Calculated properties

r²SCAN run on hexagonal CNOs4Tc4 in P-6m2 finished: reflectance at 58.4 nm by TDDFT = 37.5 %, reflectance at 30.4 nm by TDDFT = 0.75 %, depth of absorption at 58.4 nm by TDDFT = 4.0 nm, depth of absorption at 30.4 nm by TDDFT = 20.2 nm